Crystal, Symmetry, System, Functional, Remark, Result, measured
K3NaCl8F4, I4/mmm, -, DFT-r2SCAN, -, hole effective mass (harmonic mean over directions) 2.016 mₑ, -
KMgZnBO3Br2, "R3, #146", -, SevenNet-l3i5 (machine-learned potential), -, lowest q = 0 optical phonon frequency ν_opt (minus sign if imaginary) 34.98 cm⁻¹, -
intermetallic W3Ru3Cd, "Cm, #8", -, DFT-r2SCAN, -, formation enthalpy 0.06 eV/atom, -
AlB2-type ZrB2, P6/mmm, -, MS2, -, formation enthalpy -1.03 eV/atom, formation enthalpy = -322.59 kJ/mol (298 K)
intermetallic Fe7Ir (101) surface, "P4/mmm, #123", 2 Fe termination above 2 Fe and FeIr, DFT-r2SCAN, -, workfunction 3.67 eV, -
SrCaCuO3, Imm2, -, DFT-r2SCAN, -, energy separation to the next valence band of the same spin 0.98 eV, -
GeSi8C, R3m, +0.5% biaxial strain in the (10-10) plane, DFT-r2SCAN, -, lattice parameter c 46.16 Å; ρ 2.768 g cm⁻³; average nearest-neighbour interatomic distance 2.226 Å; minimum first-shell distance around Si 1.916 Å; maximum first-shell Si–neighbour separation r_max 2.400 Å; (10-10) out-of-plane strain -0.300 %, -
Zr5TaRh6, C2/m, -, DFT-r2SCAN, -, average Zr Bader charge 1.63 e; average Ta Bader charge 1.38 e; average Rh Bader charge -1.59 e, -
Cu2Au3Sn, P1, -, DFT-PBEsol, "doubtful: the cells may differ in a second way, such as a distortion that only some of them made, so their differences needn't come from the stated change", mean atomic volume 16.2 Å3/atom, -
intermetallic HfPtAu, "P4/nmm, #129", -, DFT-r2SCAN, -, DOS at the Fermi level (SOC included) 0.28 per eV per atom, -
matlockite-type BaBrF, "P4/nmm, #129", -, r2SCAN+rVV10, -, ΔE(VB1–VB2) 0.00 eV, -
LaLuPS, "R3m, #160", -, DFT-PBEsol, without LO-TO splitting, highest-frequency Γ mode without LO–TO splitting 310 cm⁻¹, -